First-principles data

r2SCAN run on Ga8NAs7 (R3) finished: unit cell volume (hexagonal axes, Z = 3) = 939.9 Å³
LDA run on zinc-blende HgSe finished: cell volume V = 223.9 Å³, number of formula units Z = 4
r2SCAN run on Ce2Ni5Cu5 (#47) finished: unit-cell volume (12 atoms) = 170.4 Å³, volume per atom = 14.20 Å³
r2SCAN run on Zn4SeS3 (#215) finished: conventional cell volume = 162.7 Å³, number of formula units Z = 1
PBE run on cubic CrN (remark: not the ground state) finished: cell volume V (8 atoms) = 71.28 Å³
LC-ωPBE run on MgHg4SeTe4 (#44) finished: cell volume V = 635.2 Å³, number of formula units Z = 2, volume per atom = 31.76 Å³
PBEsol run on Mg6ZnGa2 (#189) finished: conventional cell volume = 174.3 Å³, number of formula units Z = 1, volume per atom = 19.37 Å³
HSE06 run on ScZr2Zn (#119) finished: unit cell volume (8 atoms) = 166.8 Å³, volume per atom = 20.86 Å³
LAK run on GaAl4BSb6 (#156) finished: unit-cell volume = 346.3 Å³, number of formula units Z = 1
rev-vdW-DF2 run on AuC6F5 (#63) finished: unit-cell volume = 628.9 Å³, number of formula units Z = 4
rev-vdW-DF2 run on ReWTe4 (#187) finished: unit-cell volume (Z = 1) = 158.5 Å³, volume per atom = 26.41 Å³
PET-OMat-S (machine-learned potential) run on PtNiGeSi (#31) finished: volume of the unit cell = 116.9 Å³, number of atoms in the cell = 8
r2SCAN run on CaZn2CoTe4 (#31) finished: unit cell volume = 2322 Å³, number of formula units Z = 10, volume per atom = 29.03 Å³
r2SCAN run on SrCaF4 (#141) finished: unit cell volume (24 atoms) = 354.5 Å³, volume per atom = 14.77 Å³
EAM (force field) run on Fe3CoNi8 (P2/m) finished: volume of the unit cell = 133.4 Å³, number of formula units Z = 1
EAM (force field) run on TiTa (#65) finished: unit cell volume = 71.46 Å³, number of atoms in the cell = 4, volume per atom = 17.87 Å³
PET-OMat-S (machine-learned potential) run on MgZrRhCu (#216) finished: unit cell volume (16 atoms) = 264.2 Å³, volume per atom = 16.51 Å³
r2SCAN run on Sr2CdZnO2Se2 (#156) finished: volume of the unit cell = 175.0 Å³, number of formula units Z = 1
r2SCAN+rVV10 run on Cs6SiTeF8 (#225) finished: unit cell volume (64 atoms) = 1578 Å³
PBEsol run on GdY3Sc4O12 (#6) finished: unit cell volume (Z = 1) = 242.3 Å³, volume per atom = 12.11 Å³
PET-OMAD-S (machine-learned potential) run on Mg3IrAu2 (#123) finished: cell volume V (Z = 1) = 97.77 Å³
PET-OMat-S (machine-learned potential) run on ZrNiSi (Pnma) finished: volume of the conventional unit cell = 180.0 Å³, number of formula units Z = 4, volume per atom = 15.00 Å³
HSE06 run on Pb2CdZnSe4 (#156) finished: volume of the conventional unit cell = 255.6 Å³, number of formula units Z = 1, volume per atom = 31.95 Å³
r2SCAN run on Li2SnCl6 (#163) finished: unit cell volume (Z = 2) = 401.4 Å³, volume per atom = 22.30 Å³